DFT results

crystal; space group; case; theory; surface formation energy [J m⁻²]
post-perovskite PtCaO₃(100) surface; -; top layer PtCaO3, then PtCaO3; r2SCAN; 2.36
Al₅Ni₂RuTi₂(101) surface; P4/mmm; film 5.7 angstroms in thickness; r2SCAN; 2.36